Task: estimate the r²SCAN+U result for Mg2NiF6 (P42/mnm).
Answer: bulk modulus 111 GPa

Q: What does r²SCAN give for Ba3AlO4F (Pnma, no. 62)?
A: The bulk modulus is 81 GPa.

Q: What does PET-OMAD-S (machine-learned potential) give for MgNi2Al (Fm-3m, no. 225)?
A: The bulk modulus is 126 GPa.

Task: estimate the r²SCAN result for CaPtSbO6 (P-31c, no. 163).
Answer: bulk modulus 112 GPa

Q: What does GGA-PBEsol give for YTi2Rh2 (I4/mmm, no. 139)?
A: The bulk modulus is 145 GPa.

Task: estimate the r²SCAN+rVV10 result for KSbSe2 (P-1, no. 2).
Answer: bulk modulus 21 GPa

Q: What does r²SCAN give for Mn12Ge5 (I4/m)?
A: The bulk modulus is 72 GPa.

Q: What does r²SCAN+rVV10 give for AgAuTeSe3 (P21/m)?
A: The bulk modulus is 34 GPa.

Task: estimate the PET-OMAD-S (machine-learned potential) result for MgTi2C (R-3m, no. 166).
Answer: bulk modulus 91 GPa

Task: estimate the r²SCAN result for RbAgSiBr6 (P312, no. 149).
Answer: bulk modulus 14 GPa

Task: estimate the r²SCAN result for YPd2Ga2 (I4/mmm, no. 139).
Answer: bulk modulus 109 GPa

Q: What does r²SCAN+rVV10 give for SbSe2 (C2/m, no. 12)?
A: The bulk modulus is 29 GPa.

Q: What does r²SCAN give for Ir2Pb3 (R-3c, no. 167)?
A: The bulk modulus is 103 GPa.

Task: estimate the r²SCAN result for Cd2GeAs4 (Pnma, no. 62).
Answer: bulk modulus 50 GPa

Q: What does r²SCAN+rVV10 give for SrY2Se3 (Immm)?
A: The bulk modulus is 72 GPa.

Task: estimate the r²SCAN result for Ti2SbP (P63/mmc).
Answer: bulk modulus 121 GPa

Q: What does r²SCAN+rVV10 give for MgBe2Te3 (Cc, no. 9)?
A: The bulk modulus is 52 GPa.

Task: estimate the HSE06+D3 result for Sr2TeI2 (R-3m, no. 166).
Answer: bulk modulus 13 GPa

Q: What does r²SCAN give for Na2AgF4 (P2_1/c, no. 14)?
A: The bulk modulus is 46 GPa.

Task: estimate the r²SCAN result for Li2Cd2PSb (R3m, no. 160).
Answer: bulk modulus 49 GPa

Task: estimate the r²SCAN result for LaCuSi (P6_3/mmc, no. 194).
Answer: bulk modulus 87 GPa

Task: estimate the r²SCAN result for Ag2ZnTiTe4 (I-42m, no. 121).
Answer: bulk modulus 46 GPa

Q: What does r²SCAN give for VMoC2 (R-3m, no. 166)?
A: The bulk modulus is 321 GPa.

Task: estimate the GGA-PBEsol result for SbAs3N4O4 (P1, no. 1).
Answer: bulk modulus 33 GPa